(001)-oriented Bi4Sb3Te surface (space group Pm), terminated by Bi over SbTe
functional: r2SCAN+rVV10
work function: 4.04 eV

(20-1)-oriented La2BC surface (space group C2/m)
functional: r2SCAN
work function: 3.06 eV

(001)-oriented MoCo3Al2 surface (space group P4/mmm), terminated by half a layer of Al over Co
functional: r2SCAN
work function: 4.32 eV

(010)-oriented CaNi2P4 surface (space group Fddd), 4.6-Å-thick slab
functional: HSE06
work function: 4.10 eV

(11-3)-oriented Pt2Au13 surface (space group P-1)
functional: r2SCAN
work function: 5.27 eV

PtPdTe4 (space group C2/m), (110) surface, 4.0 Å film
functional: r2SCAN
work function: 4.54 eV

YMn2GeSi, (100) slab, roughly 8 Å in thickness, outermost Mn sites occupied by Re
functional: r2SCAN
work function: 4.44 eV

Zr6VGa2, (10-10) slab, thickness t ≈ 13 Å (ordered-cell indices)
functional: PBEsol
work function: 3.64 eV